Computed values

FeCo2NiB2 (Cm) by PET-OMat-S (machine-learned potential) → cell volume V (12 atoms) 105.2 Å³
KVN2 (Fd-3m) by HSE06 → unit cell volume (32 atoms) 546.5 Å³, volume per atom 17.08 Å³